hexagonal Pt3Ca2Si (P6_3/mmc) by r²SCAN → distance to the convex hull 40 meV/atom, cohesive energy per atom 5.34 eV per atom, density of states at the Fermi energy 0.50 per eV per atom, Sommerfeld parameter γ from the bare DOS at E_F 7.08 mJ/(mol K²), ρ_calc 10.73 g/cm3, formation energy with SOC -1.009 eV per atom
orthorhombic Rh6ZrSc5 (Cmmm) by r²SCAN → distance to the convex hull 8 meV/atom, cohesive energy per atom 5.91 eV per atom, density of states at the Fermi energy 0.50 per eV per atom, Sommerfeld parameter γ from the bare DOS at E_F 14.2 mJ/(mol K²), ρ_calc 7.69 g/cm3
cubic Al7Sc (Fm-3m) by r²SCAN → distance to the convex hull 58 meV/atom, cohesive energy per atom 3.83 eV per atom, density of states at the Fermi energy 0.44 per eV per atom, Sommerfeld parameter γ from the bare DOS at E_F 8.32 mJ/(mol K²), ρ_calc 2.91 g/cm3
Mg3Ir2Ag (P4/mmm) by r²SCAN → distance to the convex hull 29 meV/atom, cohesive energy per atom 4.02 eV per atom, density of states at the Fermi energy 0.28 per eV per atom, Sommerfeld parameter γ from the bare DOS at E_F 4.02 mJ/(mol K²), ρ_calc 9.97 g/cm3, formation energy with SOC -0.291 eV per atom
Ba2Zn4InGe3 (P-4m2) by r²SCAN → distance to the convex hull 11 meV/atom, cohesive energy per atom 2.83 eV per atom, density of states at the Fermi energy 0.24 per eV per atom, Sommerfeld parameter γ from the bare DOS at E_F 5.6 mJ/(mol K²), ρ_calc 6.44 g/cm3
cubic Sc4As3Se (Pm-3m) by r²SCAN → distance to the convex hull 8 meV/atom, cohesive energy per atom 5.10 eV per atom, density of states at the Fermi energy 0.24 per eV per atom, Sommerfeld parameter γ from the bare DOS at E_F 4.48 mJ/(mol K²), ρ_calc 4.92 g/cm3
Y6Zn2Sn (Immm) by r²SCAN → distance to the convex hull 57 meV/atom, cohesive energy per atom 3.82 eV per atom, density of states at the Fermi energy 0.65 per eV per atom, Sommerfeld parameter γ from the bare DOS at E_F 13.77 mJ/(mol K²), ρ_calc 5.23 g/cm3, formation energy with SOC -0.383 eV per atom
Y3MgCo8 (R3m) by r²SCAN → distance to the convex hull 50 meV/atom, cohesive energy per atom 4.40 eV per atom, density of states at the Fermi energy 0.89 per eV per atom, Sommerfeld parameter γ from the bare DOS at E_F 25.1 mJ/(mol K²), ρ_calc 7.03 g/cm3